Simulation summary

CaMg2F6 (Pnma, orthorhombic) by r2SCAN meta-GGA => unit cell volume (Z = 4) 423.4 Å³
AlIrLi2 (I4/mmm) by SG4 => unit cell volume (8 atoms) 108.3 Å³
ThTaN3 (Pnma, orthorhombic) by r2SCAN meta-GGA => unit cell volume (20 atoms) 262.0 Å³
RuIrCuPt (P4mm, tetragonal) by DFT (PBEsol) => unit cell volume (4 atoms) 54.00 Å³
GeSe (R-3m, rhombohedral) by r²SCAN+D4 => unit cell volume (hexagonal axes) 288.5 Å³, number of formula units Z 6, volume per atom 24.04 Å³
ordered W0.5Mo0.5O3 (Pmm2, orthorhombic) by DFT (PBEsol) => unit cell volume (8 atoms) 111.5 Å³
Co2SSe (P-6m2, hexagonal) by MACE-MPA-0 (machine-learned potential) => unit cell volume 55.05 Å³, number of formula units Z 1
TaWN (P3m1, trigonal) by DFT (PBEsol) => unit cell volume (3 atoms) 37.93 Å³, volume per atom 12.64 Å³
IrAl3 (P63/mmc, hexagonal) by DFT (PBEsol) => unit cell volume (Z = 2) 122.0 Å³
BaCrSO (P21/m, monoclinic) by CHGNet 0.3.0 (machine-learned potential) => unit cell volume (8 atoms) 170.5 Å³
TlScVCl6 (P-31c, trigonal) by r²SCAN+U+rVV10 => unit cell volume (Z = 2) 501.8 Å³, volume per atom 27.88 Å³
Mg2Ge2PSbAs2 (C2, monoclinic) by DFT (PBEsol) => unit cell volume (16 atoms) 405.8 Å³
Sc3Se (Cmcm) by DFT (PBEsol) => unit cell volume (16 atoms) 327.9 Å³
RhRu2Al3 (P4/mmm, tetragonal) by r2SCAN meta-GGA => unit cell volume 79.38 Å³, number of formula units Z 1
ordered Zn0.5Hg0.5Se (P3m1, trigonal) by DFT (PBEsol) => unit cell volume 204.0 Å³, number of atoms in the cell 8
Y5NiAu4 (P4/mmm) by SevenNet-l3i5 (machine-learned potential) => unit cell volume (10 atoms) 229.0 Å³
KSc2FeO6 (R-3, rhombohedral) by CHGNet 0.3.0+D3(BJ) (machine-learned potential) => unit cell volume (hexagonal axes) 392.9 Å³, number of atoms in the cell 30, volume per atom 13.10 Å³
LaSb2 (P4/nmm) by r2SCAN meta-GGA (remark: doubtful: it relaxed to a cell whose proportions differ from the given one's by over 8%) => unit cell volume (Z = 2) 186.6 Å³, volume per atom 31.10 Å³
Cu2CdGeSe4 (I-42m, tetragonal) by r2SCAN meta-GGA => unit cell volume 369.4 Å³, number of atoms in the cell 16
TiNi4 (I4/m, tetragonal) by HSE06 hybrid DFT => unit cell volume 112.7 Å³, number of atoms in the cell 10
K2PdO2 (Immm, orthorhombic) by CHGNet 0.3.0 (machine-learned potential) => unit cell volume (Z = 2) 169.7 Å³
Ti7TaC8 (Fm-3m, cubic) by r2SCAN meta-GGA => unit cell volume 656.6 Å³, number of atoms in the cell 64
Fe3Co4Si (I4/mmm, tetragonal) by r2SCAN meta-GGA => unit cell volume 179.8 Å³, number of formula units Z 2
Ru3Ir5 (Pmm2) by r2SCAN meta-GGA => unit cell volume (Z = 1) 111.7 Å³
Y13Ir3O24 (R-3, rhombohedral) by HSE06 hybrid DFT => unit cell volume (hexagonal axes, Z = 3) 1663 Å³
stannite Ag2CdSnSe4 by vdW-DF2 => unit cell volume (16 atoms) 507.3 Å³, volume per atom 31.71 Å³
clinopyroxene MgGeO3 (C2/c) by DFT (PBE) => unit cell volume 451.4 Å³, number of atoms in the cell 40
VC (P4/mmm, tetragonal) by r2SCAN meta-GGA => unit cell volume (Z = 5) 91.40 Å³
C5H4N4O (C2/c, monoclinic) by r²SCAN+rVV10 => unit cell volume (Z = 8) 1073 Å³, volume per atom 9.580 Å³
FrKBr2 (R-3m, rhombohedral) by DFT (PBEsol) => unit cell volume (hexagonal axes) 501.3 Å³, number of atoms in the cell 12
FeMo2O4 (I41/amd, tetragonal) by r²SCAN+U => unit cell volume (28 atoms) 340.8 Å³
Fe2PdNi5 (Pmmm) by SevenNet-0 (machine-learned potential) => unit cell volume (8 atoms) 92.92 Å³